Zn2SeCl2 (C2/m, no. 12)
functional: r2SCAN+rVV10
cell volume V: 201.9 Å³
number of formula units Z: 2

Ta4Nb4As3P5 (Pm, no. 6)
functional: GGA-PBE
cell volume V: 265.2 Å³
number of formula units Z: 1